Se8S (C2), temperature: 600, bands: hse06, carriers: holes, doping: 19; perturbation theory (r2SCAN); clamped-ion permittivity ε_∞ used for AMSET transport calculations 7.6
MgZn2P2 (P-3m1, No. 164), temperature: 600, bands: hse06, carriers: electrons, doping: 19; perturbation theory (r2SCAN); clamped-ion permittivity ε_∞ used for AMSET transport calculations 10.6
Ag2In2GeS6 (Cc, No. 9); perturbation theory (r2SCAN); clamped-ion permittivity ε_∞ used for AMSET transport calculations 6.0
RaTaNbSe4 (Pbcm); perturbation theory (r2SCAN); clamped-ion permittivity ε_∞ used for AMSET transport calculations 12.2